* SrCaIr2 intermetallic (Amm2, No. 38): r²SCAN plasma frequency ωp 3.41 eV, root-mean-square Fermi velocity 5.13 ×10⁵ m/s, λ × ρ0 22.0 ×10⁻¹⁶ Ω m², minimum plasma energy ħω_p 2.81 eV, highest plasma frequency ωp in any direction 4.00 eV, ρ0λ along the best axis 16.4 ×10⁻¹⁶ Ω m²
* Ba3Au4In4 intermetallic (I-43m, No. 217): r²SCAN plasma frequency ωp 2.91 eV, root-mean-square Fermi velocity 3.05 ×10⁵ m/s, λ × ρ0 20.7 ×10⁻¹⁶ Ω m²
* Mg2Rh12B7 (P-6): r²SCAN plasma frequency ωp 2.20 eV, root-mean-square Fermi velocity 2.32 ×10⁵ m/s, λ × ρ0 26.7 ×10⁻¹⁶ Ω m², minimum plasma energy ħω_p 2.10 eV, highest plasma frequency ωp in any direction 2.40 eV, ρ0λ along the best axis 23.8 ×10⁻¹⁶ Ω m²
* Sr2MgAu (Amm2): r²SCAN plasma frequency ωp 3.67 eV, root-mean-square Fermi velocity 5.09 ×10⁵ m/s, λ × ρ0 20.8 ×10⁻¹⁶ Ω m², minimum plasma energy ħω_p 2.96 eV, highest plasma frequency ωp in any direction 4.32 eV, ρ0λ along the best axis 15.7 ×10⁻¹⁶ Ω m²
* CoRh6Ga intermetallic (C2/m, No. 12): r²SCAN plasma frequency ωp 2.73 eV, root-mean-square Fermi velocity 2.32 ×10⁵ m/s, λ × ρ0 16.9 ×10⁻¹⁶ Ω m², minimum plasma energy ħω_p 2.38 eV, highest plasma frequency ωp in any direction 2.96 eV, ρ0λ along the best axis 15.3 ×10⁻¹⁶ Ω m²
* silver cobalt iridium oxide (AgCoIrO6) (P-31c, No. 163): r2SCAN+U plasma frequency ωp 1.37 eV, root-mean-square Fermi velocity 1.35 ×10⁵ m/s, λ × ρ0 39.1 ×10⁻¹⁶ Ω m², minimum plasma energy ħω_p 1.36 eV, highest plasma frequency ωp in any direction 1.38 eV, ρ0λ along the best axis 38.7 ×10⁻¹⁶ Ω m²
* Ga1 Ge1 Te3 (Cmc2_1, No. 36): r2SCAN+rVV10 plasma frequency ωp 2.20 eV, root-mean-square Fermi velocity 3.37 ×10⁵ m/s, λ × ρ0 38.3 ×10⁻¹⁶ Ω m², minimum plasma energy ħω_p 1.72 eV, highest plasma frequency ωp in any direction 2.60 eV, ρ0λ along the best axis 27.3 ×10⁻¹⁶ Ω m²
* LaFeSn3 intermetallic (I4mm, No. 107): r²SCAN plasma frequency ωp 3.35 eV, root-mean-square Fermi velocity 4.91 ×10⁵ m/s, λ × ρ0 24.2 ×10⁻¹⁶ Ω m², minimum plasma energy ħω_p 3.17 eV, highest plasma frequency ωp in any direction 3.43 eV, ρ0λ along the best axis 23.4 ×10⁻¹⁶ Ω m²
* copper tin arsenide (CuSn3As4) (Pmn2_1, No. 31): r2SCAN+rVV10 plasma frequency ωp 3.26 eV, root-mean-square Fermi velocity 6.20 ×10⁵ m/s, λ × ρ0 30.8 ×10⁻¹⁶ Ω m², minimum plasma energy ħω_p 1.64 eV, highest plasma frequency ωp in any direction 5.14 eV, ρ0λ along the best axis 13.1 ×10⁻¹⁶ Ω m²
* titanium copper germanide (TiCuGe2) (P4/nmm, No. 129): r²SCAN plasma frequency ωp 4.23 eV, root-mean-square Fermi velocity 4.47 ×10⁵ m/s, λ × ρ0 13.3 ×10⁻¹⁶ Ω m², minimum plasma energy ħω_p 3.53 eV, highest plasma frequency ωp in any direction 4.54 eV, ρ0λ along the best axis 11.9 ×10⁻¹⁶ Ω m²
* sodium platinum boride (NaPt3B) (P6/mmm, No. 191): r²SCAN plasma frequency ωp 5.41 eV, root-mean-square Fermi velocity 7.74 ×10⁵ m/s, λ × ρ0 13.5 ×10⁻¹⁶ Ω m², minimum plasma energy ħω_p 5.18 eV, highest plasma frequency ωp in any direction 5.84 eV, ρ0λ along the best axis 12.6 ×10⁻¹⁶ Ω m²
* AgAu2Zn intermetallic (Imm2, No. 44): r²SCAN plasma frequency ωp 8.35 eV, root-mean-square Fermi velocity 12.7 ×10⁵ m/s, λ × ρ0 9.14 ×10⁻¹⁶ Ω m², minimum plasma energy ħω_p 7.75 eV, highest plasma frequency ωp in any direction 9.08 eV, ρ0λ along the best axis 7.79 ×10⁻¹⁶ Ω m²
* TaNbCo (Fmmm): r²SCAN plasma frequency ωp 3.53 eV, root-mean-square Fermi velocity 3.07 ×10⁵ m/s, λ × ρ0 13.0 ×10⁻¹⁶ Ω m², minimum plasma energy ħω_p 3.39 eV, highest plasma frequency ωp in any direction 3.77 eV, ρ0λ along the best axis 11.5 ×10⁻¹⁶ Ω m²
* Ca3Pd5Al2 (P4/mbm): r²SCAN plasma frequency ωp 5.25 eV, root-mean-square Fermi velocity 6.97 ×10⁵ m/s, λ × ρ0 13.3 ×10⁻¹⁶ Ω m², minimum plasma energy ħω_p 4.32 eV, highest plasma frequency ωp in any direction 6.72 eV, ρ0λ along the best axis 9.27 ×10⁻¹⁶ Ω m²
* La3 N2 S1 (P-3m1, No. 164): r²SCAN plasma frequency ωp 3.31 eV, root-mean-square Fermi velocity 6.24 ×10⁵ m/s, λ × ρ0 28.3 ×10⁻¹⁶ Ω m², minimum plasma energy ħω_p 1.55 eV, highest plasma frequency ωp in any direction 3.90 eV, ρ0λ along the best axis 20.5 ×10⁻¹⁶ Ω m²
* Zr6RhPt intermetallic (I4/mmm, No. 139): r²SCAN plasma frequency ωp 4.12 eV, root-mean-square Fermi velocity 4.18 ×10⁵ m/s, λ × ρ0 12.8 ×10⁻¹⁶ Ω m², minimum plasma energy ħω_p 3.69 eV, highest plasma frequency ωp in any direction 4.31 eV, ρ0λ along the best axis 11.8 ×10⁻¹⁶ Ω m²
* scandium aluminum carbide (Sc3AlC3) (Pmma, No. 51): r²SCAN plasma frequency ωp 3.47 eV, root-mean-square Fermi velocity 5.14 ×10⁵ m/s, λ × ρ0 21.9 ×10⁻¹⁶ Ω m², minimum plasma energy ħω_p 2.50 eV, highest plasma frequency ωp in any direction 4.00 eV, ρ0λ along the best axis 17.5 ×10⁻¹⁶ Ω m²
* zirconium tungsten gallium carbide (Zr4W2Ga3C3) (C2/c, No. 15): r²SCAN plasma frequency ωp 2.52 eV, root-mean-square Fermi velocity 3.55 ×10⁵ m/s, λ × ρ0 29.5 ×10⁻¹⁶ Ω m², minimum plasma energy ħω_p 1.80 eV, highest plasma frequency ωp in any direction 3.02 eV, ρ0λ along the best axis 21.4 ×10⁻¹⁶ Ω m²
* LuB2C (Pbam): r²SCAN plasma frequency ωp 4.12 eV, root-mean-square Fermi velocity 5.92 ×10⁵ m/s, λ × ρ0 18.6 ×10⁻¹⁶ Ω m², minimum plasma energy ħω_p 3.39 eV, highest plasma frequency ωp in any direction 4.96 eV, ρ0λ along the best axis 13.0 ×10⁻¹⁶ Ω m²
* AgTa3S6 (P63/mcm): r²SCAN plasma frequency ωp 2.70 eV, root-mean-square Fermi velocity 3.52 ×10⁵ m/s, λ × ρ0 24.0 ×10⁻¹⁶ Ω m², minimum plasma energy ħω_p 0.86 eV, highest plasma frequency ωp in any direction 3.26 eV, ρ0λ along the best axis 16.6 ×10⁻¹⁶ Ω m²
* manganese cobalt gallium silicide (Mn4Co8Ga3Si) (R-3m, No. 166): r²SCAN plasma frequency ωp 2.76 eV, root-mean-square Fermi velocity 2.53 ×10⁵ m/s, λ × ρ0 18.7 ×10⁻¹⁶ Ω m², minimum plasma energy ħω_p 2.62 eV, highest plasma frequency ωp in any direction 2.82 eV, ρ0λ along the best axis 17.7 ×10⁻¹⁶ Ω m²
* Cu3Ag intermetallic (P6_3/mmc, No. 194): r²SCAN plasma frequency ωp 8.39 eV, root-mean-square Fermi velocity 10.6 ×10⁵ m/s, λ × ρ0 7.84 ×10⁻¹⁶ Ω m², minimum plasma energy ħω_p 8.12 eV, highest plasma frequency ωp in any direction 8.89 eV, ρ0λ along the best axis 7.33 ×10⁻¹⁶ Ω m²
* Tb2OsB6 (Pbam): r²SCAN plasma frequency ωp 1.62 eV, root-mean-square Fermi velocity 3.92 ×10⁵ m/s, λ × ρ0 79.1 ×10⁻¹⁶ Ω m², minimum plasma energy ħω_p 1.14 eV, highest plasma frequency ωp in any direction 1.83 eV, ρ0λ along the best axis 65.8 ×10⁻¹⁶ Ω m²
* Sc4Pt2ZnGa (R-3m): r²SCAN plasma frequency ωp 4.31 eV, root-mean-square Fermi velocity 5.42 ×10⁵ m/s, λ × ρ0 15.3 ×10⁻¹⁶ Ω m², minimum plasma energy ħω_p 4.30 eV, highest plasma frequency ωp in any direction 4.32 eV, ρ0λ along the best axis 15.3 ×10⁻¹⁶ Ω m²